DFT results

r2SCAN+rVV10 shifted to the HSE06 gap run on Li2LaYTe4 (space group P2/m) finished: calculated onset–gap separation (E_onset − E_gap) = 1.01 eV, lowest photon energy with direct absorption coefficient α_dir ≥ 10 μm⁻¹ = 2.68 eV, direct absorption coefficient at 589 nm = 0.064 per μm, ideal solar conversion efficiency of a 0.5 micron thick PV cell without phonon-assisted absorption = 7.5 %
r2SCAN + spin-orbit coupling run on löllingite (FeAs2), holes (remark: The undoped crystal's own electrons and holes change the coefficient by 10 μV/K or more up to 10¹⁹ per cm³ at 600 K and up to 10²⁰ at 900 K, and the second set's often at heavier doping and lower temperature too. Those values, of which some even have their sign reversed, hang on the gap, and on giving electrons and holes the same relaxation time. r2SCAN usually makes a gap too narrow. HSE06 gives these bands a gap of 1.29 eV) finished: maximum power factor divided by relaxation time at 300 K = 33 ×10¹⁰ W/(m K² s), maximum power factor divided by relaxation time at 600 K = 58 ×10¹⁰ W/(m K² s), maximum power factor divided by relaxation time at 900 K = 64 ×10¹⁰ W/(m K² s)
mBEEF run on CuGeSb (space group P2_13) finished: volume per atom = 19 Å3/atom
HSE06+D3(BJ) run on Zr4S5SeTe2 (space group Pm), Br substituting for S (site 5 of 5), 1 in 15 finished: substitution energy E_sub = 0.3 eV
r2SCAN+U run on Li6FeCl8 (space group I4/mmm) finished: magnetic moment = 0.0 Bohr magnetons per atom
HSE06 run on WO3 (space group Pbcm), -0.75% uniaxial strain along [100] finished: calculated lowest direct bandgap = 2.755 eV; vs experiment: unstrained WO3 (P21/c): smallest direct gap 3.5 eV (direct optical gap, photoelectrochemical)
vdW-DF-cx run on Hf2TiSe6 (space group P-3m1) finished: volume per atom = 23 Å3/atom
r2SCAN+U run on Li6Mn5O10 (space group Cm) finished: hole mass parallel to the c-axis = 5.6 m0
HSE06 run on PdCrNbO6 (space group P-421m) finished: calculated energy band gap = 1.2 eV
r2SCAN+U+rVV10 run on WTeBr9 (space group P2_1/m) finished: mean net atomic charge of W from Bader analysis = 1.98 e, mean net atomic charge of Te from Bader analysis = 1.42 e, mean net atomic charge of Br from Bader analysis = -0.38 e
r²SCAN run on YSnF7 (space group P2_1/c), (100) face, top layer F, then F finished: offset of occupied surface levels above the VB edge = 0.58 eV, isotropic surface stress f (tensile positive) = 1.1 N/m
r2SCAN+rVV10 run on SrSnOTe (space group Pnma), at 600 K finished: heat-carrier mean free path (median) = 6.1 nm, median group speed of heat-conducting phonon modes = 1.9 km/s, median heat-carrier lifetime = 3.2 ps
r²SCAN run on NbPdSi (space group Pnma), neutral Pd vacancy, Pd-rich finished: E_f (unrelaxed) = 2.39 eV, change in total magnetization = 0.0 μ_B
Boltzmann equation in r2SCAN+rVV10 run on TaW2ReS8 (space group Pmmn), temperature: 300 finished: isotropically averaged lattice contribution to the thermal conductivity at 300 K (vdW-corrected r2SCAN) = 74.4 W/(m·K), smallest principal value of the lattice thermal conductivity tensor at 300 K from the Boltzmann transport equation with r²SCAN = 3.52 W/(m·K), ratio of largest to smallest principal lattice thermal conductivity at 300 K from the phonon Boltzmann equation at the r²SCAN level = 31.30, average phonon linewidth-to-frequency ratio at 300 K from the Boltzmann transport equation with r2SCAN = 0.16 %, relative coherence contribution to the lattice thermal conductivity at 300 K (BTE, r2SCAN) = 0.19 %
r2SCAN+rVV10 run on In2USnCl8 (space group P-1) finished: magnetic moment = 0.2 Bohr magnetons per atom
r²SCAN run on Ti2Ru3Ge (space group P-3m1) finished: magnetic moment = 0.0 Bohr magnetons per atom